First-principles data

| Compound | Space group | System | Functional | Highest direction-averaged hole power factor (PF), modeled by a fit to full matrix elements [μW/(cm K²)] |
|---|---|---|---|---|
| Hg₂GeSe₄ | #82 | carriers: holes | a model fitted to full electron-phonon transport (PBEsol, on bands fitted to HSE06's, with spin-orbit coupling) | 9.7 |